crystal & space group & method & result \\
\hline
La3Co2Zn4 & C2/m & r2SCAN & T$_N$ 291 K; mean-field critical temperature 366 K \\
C$_6$H$_4$CuN$_6$O$_2$ & P2$_1$/m, #11 & r2SCAN+rVV10 & T$_N$ 5.4 K; mean-field critical temperature 13 K; Weiss temperature θ$_W$ -1.7 K; magnon bandwidth W 9.6 meV; spin-wave velocity v$_{sw}$ (maximum) 3.5 km/s \\
Cd3MnTe4 & Pmm2 & r2SCAN & T$_N$ 46 K; mean-field critical temperature 99 K; Weiss temperature θ$_W$ -103 K; magnon bandwidth W 10 meV; spin-wave velocity v$_{sw}$ (maximum) 7.0 km/s; slowest spin-wave velocity v$_{sw}$ 2.7 km/s \\
CoMnCaC$_2$ & I$\bar{4}$m2, #119 & r2SCAN & T$_N$ 310 K; mean-field critical temperature 683 K; Weiss temperature θ$_W$ 378 K; magnon bandwidth W 593 meV \\